{"compound": "ordered YAuSi₀.₇₅Ge₀.₂₅", "space_group": "Cm, #8", "method": "DFT (r2SCAN)", "volume of the unit cell [Å³]": 496.6, "number of atoms in the cell": 24}
{"compound": "ordered Hg₀.₅Zn₀.₅Te", "space_group": "R3m, #160", "method": "Stillinger-Weber (force field)", "cell volume V (hexagonal axes) [Å³]": 741.4, "number of atoms in the cell": 24}
{"compound": "V₂Au", "space_group": "P-1, #2", "method": "HISS", "conventional cell volume (6 atoms) [Å³]": 86.35, "volume per atom [Å³]": 14.39}
{"compound": "NaYF2I2", "space_group": "R3m", "method": "SevenNet-l3i5+D3(BJ) (machine-learned potential)", "unit cell volume (hexagonal axes, 18 atoms) [Å³]": 457.6}